Simulation summary

* PrInO3 (Pnma), interstitial H, in the growth that favours it most: r²SCAN with HSE06 band edges energy of defect formation with the Fermi level at the gap centre 0.54 eV
* NH4Sm(C2O4)(SO4)·H2O (P21/c): r²SCAN+rVV10 electron m* (∥ b) 1.9 m₀, electron mass 6° off the a-axis 8.5 m₀, electron m* at 6° relative to the a–b plane normal 12 m₀